First-principles data

[PET-MAD-S 1.6 (machine-learned potential)] Au2PtMg3 (P4/mmm): unit cell volume (6 atoms) = 101.2 Å³
[DFT-PBEsol] Mg2Cd2PdPtCu6 (R3m): unit cell volume (hexagonal axes) = 528.4 Å³, number of atoms in the cell = 36, volume per atom = 14.68 Å³